First-principles data

r2SCAN+rVV10 and r2SCAN run on Ca3MgTe4 (space group Cmmm, #65) finished: frequency of the strongest IR mode = 139 cm^-1, integrated IR intensity (strongest peak) = 539 km/mol, total integrated IR intensity = 2607 km/mol, highest infrared-active longitudinal optical mode frequency = 241 cm^-1
DFT-r2SCAN run on Ba2CaMgAl2F14 (space group C2/c, #15) finished: frequency of the strongest IR mode = 639 cm^-1, integrated IR intensity (strongest peak) = 846 km/mol, total integrated IR intensity = 5644 km/mol, highest infrared-active longitudinal optical mode frequency = 714 cm^-1
r2SCAN+U and HSE06 run on yttrium iron garnet (space group Ia-3d, #230) finished: frequency of the strongest IR mode = 306 cm^-1, integrated IR intensity (strongest peak) = 4236 km/mol, total integrated IR intensity = 17256 km/mol, highest infrared-active longitudinal optical mode frequency = 715 cm^-1
DFT-r2SCAN run on strontium molybdate(VI) (space group Cmcm, #63) finished: frequency of the strongest IR mode = 825 cm^-1, integrated IR intensity (strongest peak) = 1011 km/mol, total integrated IR intensity = 3328 km/mol, highest infrared-active longitudinal optical mode frequency = 946 cm^-1
r2SCAN+rVV10 and r2SCAN run on Na4P2Se6 (space group Cmce, #64) finished: frequency of the strongest IR mode = 456 cm^-1, integrated IR intensity (strongest peak) = 390 km/mol, total integrated IR intensity = 1854 km/mol, highest infrared-active longitudinal optical mode frequency = 475 cm^-1
r2SCAN and HSE06 run on BiTiRuO6 (space group P312, #149) finished: frequency of the strongest IR mode = 390 cm^-1, integrated IR intensity (strongest peak) = 5895 km/mol, total integrated IR intensity = 16885 km/mol, highest infrared-active longitudinal optical mode frequency = 716 cm^-1
DFT-r2SCAN run on SrPt2S4 (space group P21/m, #11) finished: frequency of the strongest IR mode = 469 cm^-1, integrated IR intensity (strongest peak) = 142 km/mol, total integrated IR intensity = 768 km/mol, highest infrared-active longitudinal optical mode frequency = 475 cm^-1
r2SCAN+U and HSE06 run on ZnFe2(AsO4)2(OH)2 (space group P21/c) finished: frequency of the strongest IR mode = 3492 cm^-1, integrated IR intensity (strongest peak) = 1953 km/mol, total integrated IR intensity = 13778 km/mol, highest infrared-active longitudinal optical mode frequency = 3513 cm^-1